Simulation summary

r2SCAN+D3(BJ) run on NaScH4 (Cmcm) finished: lowest optical phonon at the zone centre (negative if imaginary) = -423.9 cm⁻¹, mean electronic relative permittivity = 4.448, long-wavelength refractive index (mean over directions) = 2.109
r2SCAN run on ZrAuSn2 (P4/nmm) finished: plasma frequency = 4.14 eV, rms Fermi velocity = 5.66 ×10⁵ m/s, resistivity times mean free path = 17.1 ×10⁻¹⁶ Ω m², lowest plasma frequency = 3.63 eV, highest plasma frequency = 4.37 eV, resistivity times mean free path along best axis = 15.5 ×10⁻¹⁶ Ω m²
HSE06 run on Cu4CdZnSn2S8 (P-42m) finished: computed band gap = 1.1 eV
r2SCAN+U run on CdV2O(PO4)2 (Pnma) finished: electron mass (along b) = 2.1 m_e
GW (G0W0 from r2SCAN) run on tricalcium divanadate (Ca3V2O8) (C2/m), -2.25% uniaxial strain along [010] finished: computed band gap = 5.8 eV [measured: unstrained Ca3V2O8 (R3c): optical gap 3.5 eV (fundamental absorption boundary, optical absorption)]
LAK run on HfIrSn (F-43m) finished: density of states within about 0.2 eV of the Fermi level = 1.185 states/eV per atom, mean Fermi velocity = 2.878 10⁵ m/s
r2SCAN run on La2Y (R-3m) finished: plasma frequency = 3.18 eV, rms Fermi velocity = 3.44 ×10⁵ m/s, resistivity times mean free path = 18.1 ×10⁻¹⁶ Ω m², lowest plasma frequency = 3.10 eV, highest plasma frequency = 3.35 eV, resistivity times mean free path along best axis = 17.0 ×10⁻¹⁶ Ω m²
r2SCAN+rVV10 run on RbCaSnCl5 (C2/c) finished: band centre from the valence band top (filled shells, Cl 3p) = -2.38 eV